DFT results

lutetium pyrosilicate (P4₃2₁2) | r2SCAN | volume of the unit cell (Z = 4) 513.5 Å³